{"compound": "Y2Co3", "space_group": "Immm", "method": "r2SCAN meta-GGA", "G [GPa]": 36.9, "Young's modulus of elasticity [GPa]": 97.9, "Poisson's ratio": 0.33, "D_calc [g cm⁻³]": 6.58, "bulk modulus −V(∂P/∂V) [GPa]": 93.7, "universal anisotropic index": 0.63}